formula & space group & functional & magnetic polarization (J = μ_0M) from r2SCAN [T] \\
\hline
V$_3$Ru$_4$Si & R$\bar{3}$m & r2SCAN & 0.19 \\
Sc2Hf2Fe5Co3 & P-6m2 & r2SCAN & 0.88 \\